Calculated properties

Compound  Symmetry  Case  Theory  Remark  Result
Bi(NO3)3  P2_1/c  -  r2SCAN+rVV10  -  nearest neighbours (N–O) 1.22 Å; nearest neighbours (Bi–O) 2.43 Å
Al3Sn2F17  R-3m  -  r²SCAN  -  formation energy -3.3 eV/atom
C2H7MnO8P  P2_1/c  -  HSE  -  computed layer band gap 5.39 eV
Li2SbF5  Cm  -  r2SCAN, without spin-orbit coupling, averaged at 300 K, over all directions  -  mean hole mass 2.73 mₑ
Zr2AgAl  Pmmm  -  r²SCAN  -  field gradient Vzz (Zr) -5.55 ×10²¹ V/m²; field gradient's asymmetry (Zr) 0.64; quadrupole coupling size (Zr) 23.6 MHz; highest NQR line (Zr) 6.62 MHz; field gradient Vzz (Ag) -5.12 ×10²¹ V/m²; field gradient's asymmetry (Ag) 0.61
scheelite-type ScVO4  I41/a  Pt substituting for V, 1 in 4  SCAN+rVV10  doubtful: it includes the strain energy of another functional's geometry  substitution energy 8.7 eV
C22H22CuN8O4  P-1  -  r2SCAN+rVV10  -  energy above hull 243 meV/atom; cohesive energy 4.95 eV/atom; density 1.60 g/cm³
Nb5SnGe2  I4/mcm  -  r²SCAN  -  formation energy -0.4 eV/atom
TiNbAlC  P-6m2  -  r²SCAN  -  permittivity at 633 nm (ε1) 4.2; permittivity at 633 nm (ε2) 16
platinum sesquisulfide (Pt2S3)  R-3m  mobile holes (h⁺)  HSE06 + spin-orbit coupling  -  Seebeck coefficient at 600 K (doping 1e+18 per cm³) 10 μV/K; Seebeck coefficient at 600 K (doping 1e+19 per cm³) 10 μV/K; Seebeck coefficient at 600 K (doping 1e+20 per cm³) 10 μV/K
Hg3TeSe2 (110)  Cc  Hg-terminated, with Se and Hg beneath and, on the other side, Te-terminated, with Hg and Te beneath  r2SCAN+rVV10  -  mean surface energy 0.36 J/m²; mean tensile surface stress averaged over directions 0.2 N/m
Ba8As5Te  I-4  -  r2SCAN+rVV10  -  bulk modulus 34 GPa